Computed values

At the optB88-vdW level, GaAl3AsBi3 [P3m1] shows a cell volume V of 245.0 Å³ and a number of atoms in the cell of 8.

At the SevenNet-l3i5 (machine-learned potential) level, In$_2$Al$_2$N$_3$P [#156] shows a cell volume V (8 atoms) of 117.6 Å³.

At the PET-MAD-S 1.6 (machine-learned potential) level, CsCl-type SrTe [#221] shows a cell volume V of 67.50 Å³ and a number of formula units Z of 1.

According to DFT (r2SCAN), ScHfN [#187] has a cell volume V of 92.68 Å³, a number of formula units Z of 2 and a volume per atom of 15.45 Å³.

At the DFT (r2SCAN) level, cubic Ag2O [Pn-3m] shows a cell volume V (Z = 2) of 107.6 Å³.

According to DFT (PBEsol), FeNi$_3$Si$_2$ [#187] has a cell volume V (6 atoms) of 63.92 Å³.

According to optB88-vdW, ScNbSi [P4/nmm] has a cell volume V (6 atoms) of 111.3 Å³.

At the PET-OMat-S (machine-learned potential) level, HfZrCN [#6] shows a cell volume V of 197.8 Å³ and a number of formula units Z of 4.

According to hybrid DFT (HSE06), LaIrGaSi [#63] has a cell volume V of 324.1 Å³, a number of formula units Z of 4 and a volume per atom of 20.26 Å³.

According to DFT (PBEsol), Ba$_2$PtNiSb$_2$ [#187] has a cell volume V of 168.5 Å³ and a number of atoms in the cell of 6.

According to PET-MAD-S 1.6 (machine-learned potential), monoclinic HgPb₂Se₂SnTe₂ [P2/m] has a cell volume V of 243.0 Å³, a number of atoms in the cell of 8 and a volume per atom of 30.38 Å³.

At the DFT (r2SCAN) level, HgTiS$_2$ [#166] shows a cell volume V (hexagonal axes, Z = 3) of 276.4 Å³.